DFT results

compound & space group & case & method & bulk modulus K [GPa] \\
\hline
CrPt3Si2 & P-62m & - & r2SCAN & 198 \\
monoclinic CaPbCu$_4$O$_6$ & P2$_1$/m & (2+2) SL & PBEsol & 68 \\
Au8Mg3 & C2/m & - & PBEsol & 132 \\
ZnInAlO4 & Cmcm & - & r2SCAN & 176 \\
orthorhombic C$_{15}$H$_{12}$S$_4$ & P2$_1$2$_1$2 & - & r²SCAN+rVV10 & 12 \\
CsZnP & P63/mmc & - & r2SCAN & 38 \\
monoclinic ScIn$_3$S$_6$ & Pm & - & r²SCAN+rVV10 & 40 \\
monoclinic SrS$_6$ & C2/c & - & PBEsol & 15 \\